TiZn in P4/mmm by HSE06 => unit-cell volume (Z = 1) 31.20 Å³, volume per atom 15.60 Å³